CeCoGe₂ (space group Cmcm) by PBEsol, quasi-harmonic to first order, at constant pressure -> heat capacity at constant pressure at 300 K by PBEsol 98.8 J/(mol K)